| Formula | Space group | System | Functional | Remark | Result |
|---|---|---|---|---|---|
| diamond cubic Si | - | (Cᵢ + C_Si) complex | r²SCAN | - | pairing energy (C_Si⁰ + Cᵢ⁰ → (C_Si–Cᵢ)⁰, energy cost of separating the pair) 1.55 eV; pairing energy (C_Si⁰ + Cᵢ⁻¹ → (C_Si–Cᵢ)⁻¹, energy cost of separating the pair) 1.43 eV |
| cubic In₂O₃ | - | (Hf_In + Ge_In) complex | PBE0 | - | pairing energy (Ge_In⁺¹ + Hf_In⁺¹ → (Ge_In–Hf_In)⁺², energy cost of separating the pair) -0.30 eV |
| monoclinic ZrO₂ | - | (Oᵢ + Cl_O) complex | PBE0 | Cl_O–O_i(+3) has rearranged away from the named sites | pairing energy (Cl_O⁺¹ + Oᵢ⁺² → (Cl_O–Oᵢ)⁺³, energy cost of separating the pair) 0.44 eV |
| alpha-quartz SiO2 | P3221 | C on O's site next to Mg on Si's site | HSE06 | C_O–Mg_Si(+1) may not be converged | pairing energy (E_F = E_v + E_g/2, energy cost of separating the pair) 2.92 eV |
| β-Ga2O3 | C2/m | Hf on Ga's site next to In on Ga's site | HSE06 | - | pairing energy (Hf_Ga⁺¹ + In_Ga⁰ → (Hf_Ga–In_Ga)⁺¹, energy cost of separating the pair) 0.00 eV |
| hexagonal La2O3 | P-3m1 | Ge on La's site next to N on O's site | r²SCAN | Ge_La–N_O(+8) may not be converged; the host may rearrange around N_O(+7); N_O(+7) may not be converged | pairing energy (Ge_La⁺¹ + N_O⁺⁷ → (Ge_La–N_O)⁺⁸, energy cost of separating the pair) 0.72 eV |
| 4H-SiC | No. 186 | (Fᵢ + Cᵢ) complex | HSE06 | - | pairing energy (Cᵢ⁰ + Fᵢ⁻¹ → (Cᵢ–Fᵢ)⁻¹, energy cost of separating the pair) 0.59 eV; pairing energy (Cᵢ⁻¹ + Fᵢ⁻¹ → (Cᵢ–Fᵢ)⁻², energy cost of separating the pair) 0.47 eV; pairing energy (Cᵢ⁻² + Fᵢ⁻¹ → (Cᵢ–Fᵢ)⁻³, energy cost of separating the pair) 0.12 eV |
| zinc-blende Si₀.₅Ge₀.₅ | - | (Oᵢ + V_Ge) complex, ordered mixed crystal | r²SCAN | v_Ge–O_i can rearrange into a lower defect; v_Ge(0) can rearrange into a lower defect | pairing energy (V_Ge⁰ + Oᵢ⁰ → (V_Ge–Oᵢ)⁰, energy cost of separating the pair) 2.51 eV |
| h-BN | - | (B_N + Al_B) complex | PBE0 | - | pairing energy (Al_B⁰ + B_N⁰ → (Al_B–B_N)⁰, energy cost of separating the pair) 0.69 eV; pairing energy (Al_B⁰ + B_N⁻¹ → (Al_B–B_N)⁻¹, energy cost of separating the pair) 0.61 eV; pairing energy (Al_B⁰ + B_N⁻² → (Al_B–B_N)⁻², energy cost of separating the pair) 0.54 eV |
| zinc-blende GaSb | F-43m | Be on Ga's site next to a vacancy of Sb | r²SCAN | v_Sb can rearrange into a lower defect | pairing energy (Be_Ga⁻¹ + V_Sb⁺¹ → (Be_Ga–V_Sb)⁰, energy cost of separating the pair) 0.41 eV |
| monoclinic HfO₂ | - | (Sr_Hf + Ca_Hf) complex | HSE06 | the host may rearrange around Ca_Hf–Sr_Hf(0); the host may rearrange around Ca_Hf(0); the host may rearrange around Sr_Hf(0) | pairing energy (neutral defects, energy cost of separating the pair) 0.61 eV |
| wurtzite AlN | P63mc | Ca on Al's site next to Hf on Al's site | HSE06 | - | pairing energy (p-type limit, E_F = E_v, energy cost of separating the pair) -0.09 eV; pairing energy (E_F = E_v + E_g/2, energy cost of separating the pair) 0.61 eV; pairing energy (n-type limit, E_F = E_c, energy cost of separating the pair) 0.06 eV; pairing energy (neutral defects, energy cost of separating the pair) 4.52 eV |
| ordered Hf₀.₅Zr₀.₅O₂ | No. 7 | (V_Hf + W_Hf) complex, ordered mixed crystal | r²SCAN | the host may rearrange around W_Hf–v_Hf(+1); W_Hf–v_Hf can rearrange into a lower defect; the host may rearrange around v_Hf(-1); v_Hf can rearrange into a lower defect; a level of W_Hf–v_Hf may be missing | pairing energy (W_Hf⁺² + V_Hf⁻¹ → (W_Hf–V_Hf)⁺¹, energy cost of separating the pair) 0.87 eV |
| wurtzite GaN | - | (Ca_Ga + As_N) complex | HSE06 | As_N–Ca_Ga(+4) can rearrange into a lower defect; As_N–Ca_Ga(+4) may not be converged; As_N–Ca_Ga can rearrange into a lower defect; the host may rearrange around As_N–Ca_Ga(+4) | pairing energy (As_N⁺¹ + Ca_Ga⁺¹ + 2 h⁺ → (As_N–Ca_Ga)⁺⁴, energy cost of separating the pair) 1.76 eV |
| alpha-Al₂O₃ | - | (Y_Al + C_Al) complex | HSE06 | C_Al–Y_Al(-4) has rearranged away from the named sites; the host may rearrange around C_Al–Y_Al(-4); the host may rearrange around C_Al(-3) | pairing energy (C_Al⁻³ + Y_Al⁰ + e⁻ → (C_Al–Y_Al)⁻⁴, energy cost of separating the pair) 2.58 eV |
| beta-Si₃N₄ | No. 176 | (V_N + B_Si) complex | HSE06 | B_Si–v_N(-4) can rearrange into a lower defect; the host may rearrange around B_Si–v_N(-4); B_Si–v_N(-4) may not be converged | pairing energy (B_Si⁻¹ + V_N⁻³ → (B_Si–V_N)⁻⁴, energy cost of separating the pair) -1.71 eV |
| diamond-cubic Ge | Fd-3m | vacancy of Ge next to interstitial Li | r²SCAN | the atom fills the vacancy | pairing energy (V_Ge⁻² + Liᵢ⁺¹ → (V_Ge–Liᵢ)⁻¹, energy cost of separating the pair) 1.08 eV; pairing energy (V_Ge⁻³ + Liᵢ⁺¹ → (V_Ge–Liᵢ)⁻², energy cost of separating the pair) 1.31 eV; pairing energy (V_Ge⁻⁴ + Liᵢ⁺¹ → (V_Ge–Liᵢ)⁻³, energy cost of separating the pair) 1.55 eV |
| molybdenite (MoS₂) | No. 194 | (Nb_Mo + F_S) complex | r²SCAN | - | pairing energy (F_S⁺¹ + Nb_Mo⁻¹ → (F_S–Nb_Mo)⁰, energy cost of separating the pair) 0.80 eV; pairing energy (F_S⁰ + Nb_Mo⁻¹ → (F_S–Nb_Mo)⁻¹, energy cost of separating the pair) 0.33 eV |
| wurtzite ZnO | P63mc | Li on Zn's site next to a vacancy of O | r²SCAN | Li_Zn probably holds its hole too weakly here | pairing energy (Li_Zn⁻¹ + V_O⁺² → (Li_Zn–V_O)⁺¹, energy cost of separating the pair) 1.31 eV; pairing energy (Li_Zn⁻¹ + V_O⁰ → (Li_Zn–V_O)⁻¹, energy cost of separating the pair) 0.21 eV |
| alpha-quartz GeO₂ | - | (Si_Ge + Hf_Ge) complex | r²SCAN | - | pairing energy (Hf_Ge⁰ + Si_Ge⁰ → (Hf_Ge–Si_Ge)⁰, energy cost of separating the pair) 0.08 eV |
| C | Fd-3m | P on C's site next to interstitial C | HSE06 | the host may rearrange around P_C–C_i(-1) | pairing energy (E_F = E_v + E_g/2, energy cost of separating the pair) 2.06 eV; pairing energy (n-type limit, E_F = E_c, energy cost of separating the pair) 5.77 eV |
| zircon (ZrSiO₄) | - | (Hᵢ + V_Si) complex | PBE0 | v_Si can rearrange into a lower defect | pairing energy (V_Si⁻⁴ + Hᵢ⁺¹ → (V_Si–Hᵢ)⁻³, energy cost of separating the pair) 3.62 eV |
| 2H-WSe₂ | No. 194 | (V_W + P_Se) complex | HSE06 | P_Se–v_W can rearrange into a lower defect | pairing energy (E_F = E_v + E_g/2, energy cost of separating the pair) 0.35 eV |
| cubic Sc2O3 | Ia-3 | Mg on Sc's site next to a vacancy of O | HSE06 | - | pairing energy (E_F = E_v + E_g/2, energy cost of separating the pair) 0.98 eV; pairing energy (n-type limit, E_F = E_c, energy cost of separating the pair) -0.18 eV; pairing energy (neutral defects, energy cost of separating the pair) 4.01 eV |
| monoclinic InGaZnO₄ | No. 10 | (Mg_Zn + Al_Ga) complex, ordered mixed crystal | PBE0 | - | pairing energy (Al_Ga⁰ + Mg_Zn⁰ → (Al_Ga–Mg_Zn)⁰, energy cost of separating the pair) 0.01 eV |
| CaF2 | Fm-3m | vacancy of F next to interstitial H | HSE06 | the atom fills the vacancy | pairing energy (n-type limit, E_F = E_c, energy cost of separating the pair) -0.39 eV; pairing energy (neutral defects, energy cost of separating the pair) 4.27 eV |
| alpha-SnO | No. 129 | (Y_Sn + In_Sn) complex | HSE06 | - | pairing energy (In_Sn⁻¹ + Y_Sn⁺¹ → (In_Sn–Y_Sn)⁰, energy cost of separating the pair) 0.42 eV |
| zircon-type HfSiO₄ | - | (Y_Hf + Ti_Hf) complex | HSE06 | - | pairing energy (p-type limit, E_F = E_v, energy cost of separating the pair) 0.52 eV; pairing energy (E_F = E_v + E_g/2, energy cost of separating the pair) 0.02 eV; pairing energy (n-type limit, E_F = E_c, energy cost of separating the pair) -0.65 eV; pairing energy (neutral defects, energy cost of separating the pair) 0.20 eV |
| rutile TiO₂ | No. 136 | (Ga_Ti + Al_Ti) complex | HSE06 | sensitive to the host's soft mode; the host may rearrange around Al_Ti–Ga_Ti(+1) | pairing energy (Al_Ti⁺¹ + Ga_Ti⁰ → (Al_Ti–Ga_Ti)⁺¹, energy cost of separating the pair) 0.62 eV |
| ZB GaAs | - | (Se_As + C_As) complex | HSE06 | - | pairing energy (C_As⁻¹ + Se_As⁺¹ → (C_As–Se_As)⁰, energy cost of separating the pair) 0.32 eV |
| cubic Y₂O₃ | No. 206 | (Zr_Y + Ge_Y) complex | r²SCAN | - | pairing energy (Ge_Y⁺¹ + Zr_Y⁺¹ → (Ge_Y–Zr_Y)⁺², energy cost of separating the pair) -0.09 eV; pairing energy (Ge_Y⁻¹ + Zr_Y⁺¹ → (Ge_Y–Zr_Y)⁰, energy cost of separating the pair) 0.61 eV; pairing energy (Ge_Y⁻¹ + Zr_Y⁰ → (Ge_Y–Zr_Y)⁻¹, energy cost of separating the pair) 0.93 eV |
| sphalerite-type CdTe | - | (V_Te + In_Cd) complex | HSE06 | - | pairing energy (In_Cd⁺¹ + V_Te⁺² → (In_Cd–V_Te)⁺³, energy cost of separating the pair) -0.92 eV; pairing energy (In_Cd⁺¹ + V_Te⁰ → (In_Cd–V_Te)⁺¹, energy cost of separating the pair) 0.62 eV; pairing energy (In_Cd⁺¹ + V_Te⁰ + 2 e⁻ → (In_Cd–V_Te)⁻¹, energy cost of separating the pair) 0.73 eV |